Task: estimate the r2SCAN result for Al5AgS8 (F-43m, cubic).
Answer: principal EFG component V_zz at the Ag site 0.00 ×10²¹ V/m²

Task: estimate the r2SCAN+rVV10 result for Al3CO2 (P21/c, monoclinic).
Answer: volume per atom 12.6 Å3/atom

Q: What does r2SCAN+U give for V4MgO9 (P4/n, tetragonal)?
A: The largest atom-resolved magnetic moment is 0.71 μB, the J_s is 0.00 T and the ferromagnetic stabilization energy relative to the lowest competing magnetic order is -3 meV per magnetic atom.

Task: estimate the HSE06 + spin-orbit coupling result for electrons in K2CuCl3 (Pnma).
Answer: Seebeck coefficient at 300 K and a carrier concentration of 1e+18 cm⁻³ -383 uV/K, Seebeck coefficient at 300 K and a carrier concentration of 1e+19 cm⁻³ -194 uV/K and Seebeck coefficient at 300 K and a carrier concentration of 1e+20 cm⁻³ -63 uV/K

Task: estimate the r2SCAN result for LuIO3F2 (C2, monoclinic).
Answer: electron effective mass m* 2.20 m_e

Q: What does r2SCAN give for Ba5Si6 (Cmmm)?
A: The bulk modulus K is 40 GPa.

Q: What does PET-OMat-S (machine-learned potential) give for Ca substituting for Y in cubic Laves phase Co2Y (1-in-8 replacement)?
A: The substitution energy is 0.83 eV.

Task: estimate the r2SCAN result for cupric bisulfate (P21/c, monoclinic).
Answer: energy above the ground-state hull 0.0 meV/atom, E_coh per atom 4.07 eV/atom and volumetric mass density 2.86 g/cm^3

Q: What does r2SCAN give for Al4Pt3RhCa2 (P-4m2, tetragonal)?
A: The bulk resistivity times mean free path along the axis where the product is largest is 24.0 ×10⁻¹⁶ Ω m².

Task: estimate the r2SCAN result for Hf3AsN (Cmcm, orthorhombic).
Answer: N NQCC (absolute value) 1.01 MHz and highest ν_NQR(N) 0.940 MHz

Task: estimate the r2SCAN result for Ba5Ru2O11 (C2/c, monoclinic) (remark: The state that began with all its spins parallel has moments of quite other sizes, and lies 264 meV per spin above this order in r2SCAN, which is far more than in the model. So its spins don't follow the model, and none of these values can be relied on).
Answer: mean Ru spin moment together with the spin it induces in its surroundings 2.87 μB

Task: estimate the r2SCAN+U result for V3Mn3Ag2O12 (C2/c, monoclinic).
Answer: J_s 0.66 T